- CrAl3 [P63/mmc]: TM unit-cell volume 114.7 Å³, number of atoms in the cell 8, volume per atom 14.34 Å³
- NbCo5 [Cmmm]: r²SCAN unit-cell volume 140.3 Å³, number of formula units Z 2
- ordered Sc<sub>0.5</sub>Ga<sub>0.5</sub>N [R-3m]: PET-MAD-S 1.6 (machine-learned potential) unit-cell volume (hexagonal axes) 124.0 Å³, number of atoms in the cell 12
- Ni [Fm-3m]: SevenNet-0 (machine-learned potential) unit-cell volume (4 atoms) 43.04 Å³, volume per atom 10.76 Å³